First-principles data

| Compound | Space group | Method | Effective mass of holes at 16° to the bc-plane normal [m_0] | Hole effective mass along [010] [m_0] | m* of holes at 16° from the c-axis [m_0] |
|---|---|---|---|---|---|
| AgAuBaGeSe4 | C2, no. 5 | r2SCAN+rVV10 | 0.26 | 0.52 | 0.68 |